Simulation summary

Cs<sub>2</sub>LiCeF<sub>6</sub> in Fm-3m / r²SCAN+U / E_above_hull: 50 meV/atom / ρ: 4.90 g/cm³
ZnS in P3m1 / r2SCAN / E_above_hull: 0.0 meV/atom / cohesion energy: 3.19 eV per atom / ρ: 4.13 g/cm³ [measured: ZnS (phase not stated): cohesive energy = 147 kcal/mol, density = 4 g/cm³ (powder, typical pigment grade)]
CsCuNpSe<sub>3</sub> in Cmcm / r²SCAN+rVV10 / E_above_hull: 0.0 meV/atom / cohesion energy: 4.38 eV per atom / ρ: 6.45 g/cm³ / E<sub>form</sub> (SOC): -1.382 eV per atom
KAg<sub>2</sub>InF<sub>6</sub> in P2<sub>1</sub>/c / r2SCAN / E_above_hull: 22 meV/atom / cohesion energy: 3.63 eV per atom / ρ: 5.03 g/cm³
Rb<sub>2</sub>AuH in Cmcm / r²SCAN+rVV10 / E_above_hull: 30 meV/atom / cohesion energy: 2.19 eV per atom / ρ: 4.81 g/cm³ / E<sub>form</sub> (SOC): -0.219 eV per atom
Ba<sub>2</sub>SnSe<sub>2</sub>S<sub>2</sub> in P2<sub>1</sub>/m / r²SCAN+rVV10 / E_above_hull: 0.0 meV/atom / cohesion energy: 4.45 eV per atom / ρ: 4.76 g/cm³ / E<sub>form</sub> (SOC): -1.668 eV per atom
RhSeI in P2<sub>1</sub>/m / r²SCAN+rVV10 / E_above_hull: 27 meV/atom / cohesion energy: 3.75 eV per atom / ρ: 6.66 g/cm³ / E<sub>form</sub> (SOC): -0.410 eV per atom
CaCuW<sub>2</sub>O<sub>8</sub> in P-1 / r²SCAN+U / E_above_hull: 36 meV/atom / ρ: 6.59 g/cm³